According to HSE06 hybrid DFT, scandium aluminate in R32, rhombohedral has a calculated E$_g$ of 6.34 eV.

According to r2SCAN shifted to the HSE06 gap, CaF$_5$Lu in C2/c, monoclinic has an index of refraction at 41° to the a-axis for a wavelength of 589 nm of 1.53, a refractive index for 589 nm light polarised parallel to the b-axis of 1.55 and a n (λ = 589 nm, E at 45° to c) of 1.55.

According to r2SCAN+rVV10 with HSE06 band edges, a S-on-As substitution in As$_3$Ge$_2$Si in C2/m, monoclinic (Wyckoff position 4i (0.34, 0, 0.33), at the chemical potential limit that most favours the defect) has a formation energy with the Fermi level at midgap of 1.22 eV.

According to r2SCAN+rVV10, Ce$_3$Cs$_3$Se$_8$Sn in R-3m, rhombohedral has a calculated E$_g$ of 0.00 eV.

According to r2SCAN meta-GGA, γ-molybdenum monocarbide has a percent change in lattice parameter a per 1% change in volume of 0.37 and a percent change in lattice parameter c per 1% change in volume of 0.27.

According to r2SCAN meta-GGA, GaHf$_2$Nb in P4/mmm, tetragonal has a 4p-projected electron count per Ga site in the occupied bands of 2.4 and a normalized first moment of the occupied Ga 4p projected density of states about E$_F$ of -2.41 eV.

According to r2SCAN+rVV10, TlBi2Cl7 in P-1 has an energy above the hull (EAH) of 0.0 meV atom⁻¹, an E$_{coh}$ of 2.91 eV/atom, a mass per unit volume of 5.07 g cm⁻³ and a ΔE$_f$ with SOC of -1.143 eV/atom.

At the r2SCAN meta-GGA level, In$_2$LaRh in Cmcm, orthorhombic shows a La 5d projected DOS at the Fermi level (states/eV per La atom) of 0.52, a La 4f projected DOS at the Fermi level (states/eV per La atom) of 0.057, a Rh 4d projected DOS at the Fermi level (states/eV per Rh atom) of 0.27, an In 5s projected DOS at the Fermi level (states/eV per In atom) of 0.056 and an In 5p projected DOS at the Fermi level (states/eV per In atom) of 0.25.

According to HSE06+SOC, holes in Cd2OS in Cmc21 has a thermopower S with 1e+18 carriers/cm³ at 300 K of 622 μV/K, a thermopower S with 1e+19 carriers/cm³ at 300 K of 425 μV/K, a thermopower S with 1e+20 carriers/cm³ at 300 K of 235 μV/K and a thermopower S with 1e+21 carriers/cm³ at 300 K of 71 μV/K.

At the r2SCAN meta-GGA level, CeRh$_3$ in Pm-3m, cubic shows an electronic density of states at the Fermi level N(E$_F$) of 0.78 per eV per atom.

At the r2SCAN meta-GGA level, HfIrPdGa in F-43m shows a C$_{abs}$/V of a small sphere in water (400–700 nm) of 14 μm²/μm³ and a C$_{abs}$/V of a small sphere in water (700–1350 nm) of 9.5 μm²/μm³.

At the r2SCAN meta-GGA level, rhombohedral silver antimony telluride shows a mass per unit volume of 7.09 g cm⁻³, an E$_{hull}$ (compound itself excluded from the hull) of 22 meV atom⁻¹, an E$_{coh}$ of 2.58 eV/atom and a total density of states (TDOS) at E$_F$ of 0.22 per eV per atom. Experiment gives AgSbTe2 (Fm-3m) a density of 7.12 g/cm³ (X-ray density).

According to r2SCAN+U, Al$_7$Be$_4$CrO$_{16}$ in Pm, monoclinic has a lowest optical phonon frequency of 166 cm^-1.

According to r2SCAN+U, MgNiP2O7 in P-1 (at 300 K) has a cubic-to-harmonic force ratio in percent at classical thermal displacements of 13, a four-phonon percentage of the total scattering rate of heat-carrying phonons of 11 and a coherences' conductivity κ$_C$ as a percentage of total lattice thermal conductivity of 8.

At the r2SCAN+U level, Cl$_6$InMgPu in P-31c, trigonal shows an energy above the hull (EAH) of 38 meV atom⁻¹ and a mass per unit volume of 3.55 g cm⁻³.

According to r2SCAN+SOC, holes in HoNiSb in F-43m (remark: The undoped crystal's own electrons and holes change the coefficient by 10 μV/K or more up to 10¹⁹ per cm³ at 600 K and up to 10²⁰ at 900 K, and the second set's often at heavier doping and lower temperature too. Those values hang on the gap, and on giving electrons and holes the same relaxation time. In the DFT code and without spin-orbit coupling, HSE06 gives these bands a gap of 0.44 eV) has a peak thermoelectric power factor per relaxation time at 300 K of 9.9 ×10¹⁰ W/(m K² s), a peak thermoelectric power factor per relaxation time at 600 K of 28 ×10¹⁰ W/(m K² s) and a peak thermoelectric power factor per relaxation time at 900 K of 49 ×10¹⁰ W/(m K² s).